Task: estimate the r²SCAN result for Na substituting for Co in Heusler Co2FeSi (1 in 16).
Answer: lattice constant a 5.637 Å, mean distance from the doped site to its 8 nearest neighbours 2.518 Å and change in volume per atom 2.011 %

Q: What does r²SCAN give for Sr3Ga3Ge2 (Cmcm)?
A: The mean interband ε2 from 800 to 2500 nm is 17.

Q: What does HSE give for InAl2GaSb3As (Pm)?
A: The computed band gap is 0.19 eV.

Q: What does r²SCAN give for Sc4SnSe3 (I4/mmm)?
A: The formation energy is -1.53 eV per atom.

Task: estimate the r²SCAN result for FeCo4Ni4 (I4/mmm).
Answer: bulk modulus 216 GPa

Task: estimate the r2SCAN+rVV10 result for InSi2P (P21).
Answer: formation energy -0.08 eV per atom

Q: What does r²SCAN give for Sr2Rh2Sn3 (C2/m)?
A: The states at the Fermi level per eV per atom of its element (Sr 4d) is 0.32, the states at the Fermi level per eV per atom of its element (Rh 4d) is 0.60, the states at the Fermi level per eV per atom of its element (Sn 5s) is 0.049 and the states at the Fermi level per eV per atom of its element (Sn 5p) is 0.37.

Q: What does r²SCAN give for cubic double perovskite Ba2MgWO6?
A: The vibrational free energy (50 K) is 60 meV/atom, the vibrational free energy (100 K) is 58 meV/atom, the vibrational free energy (200 K) is 47 meV/atom, the vibrational free energy (298 K) is 28 meV/atom, the vibrational free energy (600 K) is -67 meV/atom and the vibrational free energy (1000 K) is -249 meV/atom.

Task: estimate the r²SCAN result for MnCo3 (I4/mmm).
Answer: width of hyperbolic range 0.00 eV and mean interband ε2 from 800 to 2500 nm 33

Task: estimate the r2SCAN+rVV10 result for Hg2CdTe2S (Cmc21).
Answer: distance to the next valence band 0.00 eV

Q: What does isotropic Eliashberg theory in r2SCAN give for Tb2Pt3Al5 (Cmc21)?
A: The superconducting temperature by isotropic Eliashberg theory in r2SCAN is 1.0 K.

Task: estimate the r²SCAN result for CaAgP (P-62m).
Answer: elastic constant (C11) 129 GPa, elastic constant (C12) 42.0 GPa, elastic constant (C13) 45.2 GPa, elastic constant (C33) 136 GPa and elastic constant (C44) 47.1 GPa